Calculated properties

formula, space group, functional, result
CuInTiS3, Cmcm, r2SCAN+rVV10, cell volume V 448.1 Å³; number of atoms in the cell 24
InAl4Sb3As2, I-4m2, LDA, cell volume V (20 atoms) 543.3 Å³; volume per atom 27.16 Å³
Zr2Sn2FeCo, P4212, PBEsol, cell volume V (Z = 2) 208.1 Å³; volume per atom 17.34 Å³
SrLa3Rh, P63/mmc, r²SCAN, cell volume V 381.5 Å³; number of atoms in the cell 10
PbZrO3 (lead zirconium oxide), I4/m, MACE-MPA-0 (machine-learned potential), cell volume V (Z = 8) 727.6 Å³
B2 HfCo, Pm-3m, r²SCAN, cell volume V 31.82 Å³; number of atoms in the cell 2; volume per atom 15.91 Å³
In5Sb3Te3, Pmm2, PET-MAD-S 1.6 (machine-learned potential), cell volume V 400.5 Å³; number of atoms in the cell 11
ordered SnSe0.5S0.5, Pm, LDA, cell volume V 97.13 Å³; number of atoms in the cell 4
matlockite (PbFCl), P4/nmm, r²SCAN, cell volume V 122.3 Å³; number of formula units Z 2
MoCu, P4/mmm, PBEsol, cell volume V 26.68 Å³; number of formula units Z 1; volume per atom 13.34 Å³
TbB4, P4/mbm, BEEF-vdW, cell volume V 204.0 Å³; number of atoms in the cell 20; volume per atom 10.20 Å³
argyrodite Li6PS5Cl, -, r²SCAN, cell volume V (52 atoms) 1059 Å³
Ga2CrO5, C2/m, r2SCAN+U, cell volume V (Z = 4) 315.5 Å³
SrMnHf2O6, Pmn21, r2SCAN+U, cell volume V 254.6 Å³; number of atoms in the cell 20
A15 V3Ir, Pm-3n, PBE, cell volume V (8 atoms) 109.5 Å³
FeGa3, P42/mnm, BEEF-vdW, cell volume V 261.0 Å³; number of atoms in the cell 16
BaRhCuZn, R3m, r²SCAN, "cell volume V (hexagonal axes, Z = 3) 270.7 Å³; volume per atom 22.56 Å³"
ScCu3, Pm-3m, r²SCAN, cell volume V (4 atoms) 57.28 Å³; volume per atom 14.32 Å³
Pd2CdZn6, P-62m, r2SCAN+SOC, cell volume V 135.5 Å³; number of atoms in the cell 9
MgHfO3 (magnesium hafnate), R3c, r2SCAN+rVV10, "cell volume V (hexagonal axes, Z = 6) 336.9 Å³; volume per atom 11.23 Å³"
Li2Ba6Cd2S9, P-3m1, r2SCAN+rVV10, cell volume V 534.9 Å³; number of atoms in the cell 19; volume per atom 28.15 Å³
FePt3, P4/mmm, PBEsol, cell volume V (4 atoms) 57.10 Å³
ZrCuAl2, P4/nmm, PET-OMat-S (machine-learned potential), cell volume V (8 atoms) 134.0 Å³
C2GeSi, R3m, r2SCAN+rVV10, cell volume V (hexagonal axes) 287.7 Å³; number of formula units Z 6
TiAgAl2, P-6m2, PBEsol, cell volume V 64.18 Å³; number of atoms in the cell 4
Ta2Cu, I4/mmm, r²SCAN, cell volume V (Z = 2) 96.12 Å³
PbGeSb2TeSe4, Cm, PBE, cell volume V 548.8 Å³; number of formula units Z 2; volume per atom 30.49 Å³
Y4IrSn3, Pmm2, r²SCAN, cell volume V 208.8 Å³; number of formula units Z 1
Li2SO4·H2O, P21, r2SCAN+D3, cell volume V 197.8 Å³; number of formula units Z 2
BaSiN2, I-42d, HSE06, cell volume V 228.8 Å³; number of atoms in the cell 16
MnFeGeO4, Cmc21, r2SCAN+U, cell volume V (56 atoms) 636.7 Å³; volume per atom 11.37 Å³
InGaPAs, P3m1, PBE, cell volume V (4 atoms) 100.6 Å³